1. InO2H (space group Pnnm): r2SCAN (remark: has imaginary modes; without LO-TO splitting) highest phonon wavenumber at q = 0 (without LO–TO splitting) 1486 cm^-1
2. Ag4Br2ClI (space group I-42m, #121): r2SCAN+rVV10 (remark: has imaginary modes; without LO-TO splitting) highest phonon wavenumber at q = 0 (without LO–TO splitting) 194 cm^-1
3. Ag4Sb2Sr (space group R-3m, #166): r2SCAN (remark: without LO-TO splitting) highest phonon wavenumber at q = 0 (without LO–TO splitting) 140 cm^-1
4. Cd3HgS2Te2 (space group P3m1, #156): PBEsol (remark: without LO-TO splitting) highest phonon wavenumber at q = 0 (without LO–TO splitting) 274 cm^-1
5. Bi4Pd3PtSc4 (space group P-43m, #215): r2SCAN (remark: without LO-TO splitting) highest phonon wavenumber at q = 0 (without LO–TO splitting) 221 cm^-1
6. CrO7P2Zn (space group P-1, #2): r2SCAN+U (remark: without LO-TO splitting) highest phonon wavenumber at q = 0 (without LO–TO splitting) 1178 cm^-1
7. CsRbS (space group R-3m, #166): PBEsol (remark: without LO-TO splitting) highest phonon wavenumber at q = 0 (without LO–TO splitting) 171 cm^-1
8. AgCa2In (space group Fm-3m, #225): SevenNet-0 (machine-learned potential) (remark: without LO-TO splitting) highest phonon wavenumber at q = 0 (without LO–TO splitting) 157 cm^-1